Calculated properties

r2SCAN run on NpS2 in Fm-3m finished: ΔE_f = -1.87 eV/atom